First-principles data

r2SCAN with HSE06 band edges predicts that the point defect V_{K} in B1 KH (in equilibrium with the phases into which the crystal would decompose) (remark: further charges may be stable) has an E_f(q = +2, EF = E_VBM) of 0.26 eV, an E_f(q = +1, EF = E_VBM) of -0.20 eV and an E_f(q = -1, EF = E_VBM) of 4.24 eV.
r2SCAN gives Ti4GeC3 MAX phase a C 2p electron count per atom (filled states) of 3.4 and a centroid of the occupied C 2p PDOS (EF = 0) of -3.49 eV.